Simulation summary

Sn₃BaS₆ (P2₁/m) by r²SCAN+rVV10 => elastic stiffness C46 4.2 GPa
WFe2P12 (Pbcn) by DFT-r2SCAN => elastic stiffness C11 361 GPa, elastic stiffness C12 68.8 GPa, elastic stiffness C13 63.1 GPa, elastic stiffness C22 331 GPa, elastic stiffness C23 63.8 GPa, elastic stiffness C33 358 GPa